DFT results

Formula; Symmetry; Theory; Result
BaBi2Te4; Cmcm; r²SCAN+rVV10; "unsigned quadrupole coupling constant (QCC) of Bi 137 MHz; highest ν_NQR(Bi) 22.9 MHz"
H6Sr2Zn; P-3m1; r²SCAN; "unsigned quadrupole coupling constant (QCC) of Zn 4.05 MHz; highest ν_NQR(Zn) 1.22 MHz; electric field gradient (EFG) V_zz at hydrogen nuclei 0.27 ×10²¹ V/m²; hydrogen electric field gradient (EFG) asymmetry parameter 0.43; unsigned quadrupole coupling constant (QCC) of H 0.018 MHz; highest ν_NQR(H) 0.016 MHz"
Ba2CoCuN; P4/mmm; r²SCAN; "unsigned quadrupole coupling constant (QCC) of Co 10.6 MHz; highest ν_NQR(Co) 2.28 MHz; electric field gradient (EFG) V_zz at copper nuclei -1.49 ×10²¹ V/m²; copper electric field gradient (EFG) asymmetry parameter 0.00; unsigned quadrupole coupling constant (QCC) of Cu 7.92 MHz; highest ν_NQR(Cu) 3.96 MHz"
MgNbMn4; F-43m; r²SCAN; "unsigned quadrupole coupling constant (QCC) of Nb 29.9 MHz; highest ν_NQR(Nb) 4.98 MHz; electric field gradient (EFG) V_zz at manganese nuclei -3.21 ×10²¹ V/m²; manganese electric field gradient (EFG) asymmetry parameter 0.67; unsigned quadrupole coupling constant (QCC) of Mn 25.6 MHz; highest ν_NQR(Mn) 7.16 MHz"
BaK2O7Sb2; I4/mmm; r²SCAN; "unsigned quadrupole coupling constant (QCC) of Ba 9.83 MHz; highest ν_NQR(Ba) 4.91 MHz; electric field gradient (EFG) V_zz at antimony nuclei -14.4 ×10²¹ V/m²; antimony electric field gradient (EFG) asymmetry parameter 0.00; unsigned quadrupole coupling constant (QCC) of Sb 189 MHz; highest ν_NQR(Sb) 56.8 MHz"
In(SeH)Se; Cc; r²SCAN+rVV10; "unsigned quadrupole coupling constant (QCC) of H 0.106 MHz; highest ν_NQR(H) 0.083 MHz"
La2GaSbO7; Imma; r²SCAN; "unsigned quadrupole coupling constant (QCC) of Sb 166 MHz; highest ν_NQR(Sb) 49.3 MHz"
TiTaB3; Cmcm; r²SCAN; "unsigned quadrupole coupling constant (QCC) of Ta 695 MHz; highest ν_NQR(Ta) 146 MHz"
ClCuNbO3; P-1; r²SCAN+U; "unsigned quadrupole coupling constant (QCC) of Nb 66.7 MHz; highest ν_NQR(Nb) 11.0 MHz; electric field gradient (EFG) V_zz at chlorine nuclei -11.5 ×10²¹ V/m²; chlorine electric field gradient (EFG) asymmetry parameter 0.57; unsigned quadrupole coupling constant (QCC) of Cl 22.7 MHz; highest ν_NQR(Cl) 12.0 MHz"
CsK2PuO5; Immm; r²SCAN+U; "unsigned quadrupole coupling constant (QCC) of K 2.98 MHz; highest ν_NQR(K) 1.55 MHz"
FePdRh2; R-3m; r²SCAN; "unsigned quadrupole coupling constant (QCC) of Pd 17.3 MHz; highest ν_NQR(Pd) 5.19 MHz"
CsPrS2; P6_3/mmc; r²SCAN+rVV10; "unsigned quadrupole coupling constant (QCC) of S 0.065 MHz; highest ν_NQR(S) 0.033 MHz"
YbGa2Al2; I4/mmm; r²SCAN; "unsigned quadrupole coupling constant (QCC) of Al 4.17 MHz; highest ν_NQR(Al) 1.25 MHz"
Ca2HoO6Ta; P2_1/c; r²SCAN; "unsigned quadrupole coupling constant (QCC) of Ta 484 MHz; highest ν_NQR(Ta) 93.1 MHz"
Bi2MgNiO6; P2_1/c; r²SCAN+U; "unsigned quadrupole coupling constant (QCC) of Mg 3.75 MHz; highest ν_NQR(Mg) 1.06 MHz; electric field gradient (EFG) V_zz at nickel nuclei 1.63 ×10²¹ V/m²; nickel electric field gradient (EFG) asymmetry parameter 0.31; unsigned quadrupole coupling constant (QCC) of Ni 6.40 MHz; highest ν_NQR(Ni) 3.25 MHz"
CsO8Ru2; R-3m; r²SCAN; "unsigned quadrupole coupling constant (QCC) of Ru 24.7 MHz; highest ν_NQR(Ru) 7.40 MHz"
BiCaCr2O6; Pmn2_1; r²SCAN+U; "unsigned quadrupole coupling constant (QCC) of Bi 144 MHz; highest ν_NQR(Bi) 23.9 MHz; electric field gradient (EFG) V_zz at chromium nuclei 0.92 ×10²¹ V/m²; chromium electric field gradient (EFG) asymmetry parameter 0.35; unsigned quadrupole coupling constant (QCC) of Cr 3.35 MHz; highest ν_NQR(Cr) 1.71 MHz"
Sc6Zr2Ti; P42/mnm; r²SCAN; "unsigned quadrupole coupling constant (QCC) of Ti 6.24 MHz; highest ν_NQR(Ti) 1.33 MHz"
CsSrAsS4; P21/m; r²SCAN+rVV10; "unsigned quadrupole coupling constant (QCC) of Sr 25.0 MHz; highest ν_NQR(Sr) 3.96 MHz; electric field gradient (EFG) V_zz at arsenic nuclei 1.13 ×10²¹ V/m²; arsenic electric field gradient (EFG) asymmetry parameter 0.37; unsigned quadrupole coupling constant (QCC) of As 8.53 MHz; highest ν_NQR(As) 4.36 MHz"
Ni6ZnZr2; P-3m1; r²SCAN; "unsigned quadrupole coupling constant (QCC) of Ni 12.4 MHz; highest ν_NQR(Ni) 6.54 MHz; electric field gradient (EFG) V_zz at zinc nuclei -4.04 ×10²¹ V/m²; zinc electric field gradient (EFG) asymmetry parameter 0.00; unsigned quadrupole coupling constant (QCC) of Zn 11.9 MHz; highest ν_NQR(Zn) 3.58 MHz"
SrMgAgGa2; Imm2; r²SCAN; "unsigned quadrupole coupling constant (QCC) of Mg 2.54 MHz; highest ν_NQR(Mg) 0.730 MHz; electric field gradient (EFG) V_zz at silver nuclei 7.03 ×10²¹ V/m²; silver electric field gradient (EFG) asymmetry parameter 0.42"
CrPt2Ta; P4/mmm; r²SCAN; "unsigned quadrupole coupling constant (QCC) of Cr 4.37 MHz; highest ν_NQR(Cr) 2.18 MHz"
ZrSe2S; P21/m; r²SCAN+rVV10; "unsigned quadrupole coupling constant (QCC) of S 2.88 MHz; highest ν_NQR(S) 1.64 MHz"
CrO8P2SrZn; P-1; r²SCAN+U; "unsigned quadrupole coupling constant (QCC) of Zn 19.2 MHz; highest ν_NQR(Zn) 5.67 MHz; electric field gradient (EFG) V_zz at chromium nuclei -2.60 ×10²¹ V/m²; chromium electric field gradient (EFG) asymmetry parameter 0.99; unsigned quadrupole coupling constant (QCC) of Cr 9.43 MHz; highest ν_NQR(Cr) 5.44 MHz"